Computed values

- FeNiGe in P21/m: r2SCAN meta-GGA principal EFG component Vzz at the Ge site -7.93 ×10²¹ V/m², asymmetry parameter of the electric field gradient at Ge 0.30, magnitude of e²qQ/h at the Ge site 37.6 MHz, max. NQR freq. (Ge) 6.22 MHz
- monoclinic barium iron sulfide Ba₂FeS₄ in P2₁/m: r2SCAN+rVV10 ΔHf -1.63 eV/atom
- glassy BGeSiOx (B:Ge:Si = 36:34:30): r2SCAN+rVV10 (remark: a learned potential made the glass) specific heat capacity in the harmonic approximation at 500 K 0.829 J/g·K, specific heat capacity in the harmonic approximation at 600 K 0.883 J/g·K
- rhombohedral GeSb₂Te₄(0001) with a hexagonal Y₅Ge₃(0001) overlayer: r2SCAN+rVV10 shortest interatomic distance across the interface 2.95 Å, interfacial dipole shift -2.18 eV
- α-Zn3(PO4)2 in C2/c, electrons: r2SCAN with spin–orbit coupling maximum power factor divided by relaxation time at 300 K 2.8 ×10¹⁰ W/(m K² s), maximum power factor divided by relaxation time at 600 K 7.9 ×10¹⁰ W/(m K² s), maximum power factor divided by relaxation time at 900 K 14 ×10¹⁰ W/(m K² s)
- triclinic gadolinium hafnium oxide Gd₄Hf₃O₁₂ in P1̄: r2SCAN and HSE06 ε_inf 4.00, ionic permittivity 14.9, index of refraction 2.00, optical anisotropy Δn 0.030, R (below Eg) 0.111, electronic polarizability volume 30.5 Å³ per formula unit
- orthorhombic silicon monophosphide in Cmc2₁, P vacancy, site 4a at 0 0.11 0.35: r2SCAN+rVV10 with HSE06 band edges zero-phonon line for electron capture in charge state 0 1.14 eV, reorganization energy for electron capture by the q = 0 defect 0.18 eV, average phonon energy for electron capture in charge state 0 40 meV, lower bound to the Huang-Rhys S factor for electron capture at a centre in charge state 0 4.6, classical activation energy for non-radiative electron capture by a centre of charge 0 1.26 eV, free-to-bound emission peak (radiative electron capture, initial q = 0) 0.96 eV
- cubic ordered Cd₀.₇₅Zn₀.₂₅Te in P4̄3m: r2SCAN+rVV10 atomic volume 32.9 Å^3/atom
- Cu2SiTe3 in Cc, Si vacancy: r2SCAN+rVV10 with HSE06 band edges N_unpaired (q = -2) 2
- tetragonal TlMgBr₂Cl in P4/mmm: r2SCAN+rVV10 ΔHf -1.53 eV/atom
- MnIr6Ga5 in Cmmm: r2SCAN with spin–orbit coupling MAE per unit volume 0.67 MJ/m³, E_MAE 0.69 meV per magnetic atom, μ₀H_K 5.0 T, magnetic hardness parameter √(K/(μ₀M_s²)) 2.76, theoretical limit of the magnetic energy product (BH)_max 22 kJ/m³, spin magnetization 0.33 T
- Sr3Ni2Cu4P6 in Immm: r2SCAN meta-GGA principal EFG component Vzz at the Ni site 1.52 ×10²¹ V/m², asymmetry parameter of the electric field gradient at Ni 0.17, magnitude of e²qQ/h at the Ni site 5.96 MHz, max. NQR freq. (Ni) 3.00 MHz, principal EFG component Vzz at the Cu site 1.85 ×10²¹ V/m², asymmetry parameter of the electric field gradient at Cu 0.34
- rhombohedral HfZrCO in R3m: r2SCAN meta-GGA hyperbolic bandwidth 0.73 eV, average imaginary part of the interband relative permittivity (800–2500 nm) 22
- orthorhombic lithium iridium hydride Li₃IrH₆ in Pnma, valence-band holes: HSE06 with spin–orbit coupling 600 K Seebeck coefficient when doped to 1e+18 carriers per cubic centimeter 758 uV/K, 600 K Seebeck coefficient when doped to 1e+19 carriers per cubic centimeter 560 uV/K, 600 K Seebeck coefficient when doped to 1e+20 carriers per cubic centimeter 364 uV/K, 600 K Seebeck coefficient when doped to 1e+21 carriers per cubic centimeter 180 uV/K
- hexagonal potassium molybdenum sulfide KMo₃S₃ in P6₃/m: r2SCAN+rVV10 real permittivity ε′ at 633 nm 13, imaginary relative permittivity (2nk) at 633 nm 3.6
- trigonal titanium cobalt phosphide TiCo₂P₂ in P3̄m1, Fe at the Co position, 25% Fe: HSE06 hybrid DFT density of states N(E) averaged over approximately EF ± 0.4 eV 0.413 states/eV per atom
- LaAuGa3 in I4mm, on the lattice of LaNiGa3: r2SCAN meta-GGA density of states N(E) averaged over approximately EF ± 0.2 eV 0.245 states/eV per atom, isotropically averaged Drude plasma energy 4.500 eV, in-plane Drude plasma frequency 4.545 eV, c-axis unscreened plasma energy 4.407 eV, directionally averaged resistivity–mean free path product 20.26 10⁻¹⁶ Ω m², bulk resistivity × MFP, basal plane 19.78 10⁻¹⁶ Ω m²
- tetragonal intermetallic Sc₃Ir₂ in I4/mmm: r2SCAN meta-GGA volumetric mass density 9.10 g/cm³, decomposition energy (negative if stable) 54 meV atom⁻¹, E_coh 6.17 eV/atom, electronic density of states at the Fermi level N(EF) 0.49 per eV per atom
- monoclinic silver zinc zirconium fluoride Ag₂ZnZr₂F₁₄ in C2/m: r2SCAN meta-GGA highest lattice vibrational frequency 639 cm⁻¹, highest zone-center longitudinal optical phonon frequency 637 cm⁻¹
- CaLa5S6 in C2/m: r2SCAN+rVV10 mean Bader basin volume V_Bader of Ca 13.4 Å³, mean Bader basin volume V_Bader of La 22.6 Å³, mean Bader basin volume V_Bader of S 28.6 Å³
- tetragonal bismuth copper sulfide BiCu₃S₄ in I4̄2m, neutral Cu vacancy, site 2b at 0 0 0.5, Cu-rich: r2SCAN meta-GGA ΔEf without atomic relaxation 1.54 eV, ΔM_net 0.0 μB
- La3CuAu2 in Cmmm: r2SCAN meta-GGA 5d orbital population per Au atom (occupied states) 9.5, barycentre of the filled part of the Au 5d band referenced to the Fermi energy -4.91 eV
- Sr5Pt4 in Pnma: r2SCAN meta-GGA ΔHf -0.85 eV/atom
- hexagonal intermetallic TaAl in P6̄m2: r2SCAN meta-GGA ΘD (elastic) 405.3 K